stibiocolumbite (NbO4Sb), Sn at the Sb position (SnSb) by r2SCAN with HSE06 band edges (remark: further charges may be stable) -> transition level (+/-) above Ev 1.46 eV, transition level (+/-) below Ec 2.27 eV
Hf6InAl in P4/mmm, Cd substituting for Al, 1 in 4 by DFT (r2SCAN) -> lattice parameter along the a axis 4.376 Å, lattice parameter c 8.750 Å, ⟨d⟩ from the doped site to its 12 NNs 3.106 Å, atomic volume change ΔΩ/Ω0 0.636 %
Ag6I5Cl in P3m1 by r2SCAN+rVV10 -> number of 4d electrons per silver atom in filled states 9.9, Ag 4d-band center vs. VBM (occupied states) -3.14 eV, number of 5p electrons per iodine atom in filled states 5.4, I 5p-band center vs. VBM (occupied states) -2.27 eV, number of 3p electrons per chlorine atom in filled states 5.6, Cl 3p-band center vs. VBM (occupied states) -3.28 eV
InSe8Ti4 in R-3m by r2SCAN+rVV10 -> DOS at the Fermi level 0.37 per eV per atom
WC-type MoN in P-6m2, at 600 K by DFT (r2SCAN) -> heat-carrier mean free path (median) 9.1 nm, median group speed of heat-conducting phonon modes 4.2 km/s, median τph (heat carriers) 2.2 ps
LaMnPdSi2 in I-4m2 by DFT (r2SCAN) -> nearest-neighbour spacing d(Si–Si) 2.44 Å, minimum manganese–silicon bond distance d_min 2.52 Å, minimum palladium–silicon bond distance d_min 2.52 Å, minimum lanthanum–silicon bond distance d_min 3.23 Å
Ba2O5Se in I4mm, conduction electrons by r2SCAN + SOC -> Seebeck coefficient at 300 K and a carrier concentration of 1e+18 cm⁻³ -441 μV K⁻¹, Seebeck coefficient at 300 K and a carrier concentration of 1e+19 cm⁻³ -248 μV K⁻¹, Seebeck coefficient at 300 K and a carrier concentration of 1e+20 cm⁻³ -90 μV K⁻¹, Seebeck coefficient at 300 K and a carrier concentration of 1e+21 cm⁻³ -23 μV K⁻¹
CoNiVZn in P4mm by DFT (r2SCAN) -> μ_0M_s 0.52 T, DOS spin polarization at EF 54 %
C3Lu4 in I-43d by r2SCAN-L -> hole conductivity effective mass (directional harmonic mean) 0.200 m₀
BiMg4Sn2 in P21/m by DFT (r2SCAN) -> Im ε_inter at ħω = 3 eV 16, Im ε_inter at ħω = 5 eV 3.7
YAP (yttrium orthoaluminate) by DFT (r2SCAN) -> ΔEf -3.64 eV atom⁻¹ [experiment: formation enthalpy = -1813.4 kJ/mol (perovskite, 298 K)]
MgNiSi in P4/nmm by DFT (r2SCAN) -> Im ε_inter at ħω = 0.5 eV 57, Im ε_inter at ħω = 0.75 eV 30, Im ε_inter at ħω = 1 eV 20, Im ε_inter at ħω = 1.25 eV 9.7, Im ε_inter at ħω = 1.5 eV 6.4, Im ε_inter at ħω = 2 eV 7.7
PtSn2Y in P4/nmm by DFT (r2SCAN) -> number of 4d electrons per yttrium atom in filled states 2.0, occupied Y 4d band center relative to the Fermi level -2.86 eV, number of 5d electrons per platinum atom in filled states 9.0, occupied Pt 5d band center relative to the Fermi level -3.93 eV, number of 5s electrons per tin atom in filled states 1.4, occupied Sn 5s band center relative to the Fermi level -7.82 eV
Zr3Cu2AuAl3 in P-62m by hybrid DFT (HSE06) -> DOS within ~0.2 eV of EF 0.225 states/eV per atom
Fe2SiTi in Fm-3m, conduction electrons by r2SCAN + SOC (remark: The undoped crystal's own electrons and holes change the coefficient by 10 μV/K or more up to 10¹⁸ per cm³ at 600 K and up to 10²⁰ at 900 K, and the second set's often at heavier doping and lower temperature too. Those values, of which some even have their sign reversed, hang on the gap, and on giving electrons and holes the same relaxation time) -> Seebeck coefficient at 600 K and a carrier concentration of 1e+18 cm⁻³ -616 μV K⁻¹, Seebeck coefficient at 600 K and a carrier concentration of 1e+19 cm⁻³ -638 μV K⁻¹, Seebeck coefficient at 600 K and a carrier concentration of 1e+20 cm⁻³ -443 μV K⁻¹, Seebeck coefficient at 600 K and a carrier concentration of 1e+21 cm⁻³ -246 μV K⁻¹
CrMnO6Y2 in P21/c by r2SCAN+U (remark: elastically unstable) -> elastic stiffness constant C11 298 GPa, elastic stiffness constant C12 154 GPa, elastic stiffness constant C13 124 GPa, elastic stiffness constant C22 311 GPa, elastic stiffness constant C23 122 GPa, elastic stiffness constant C33 343 GPa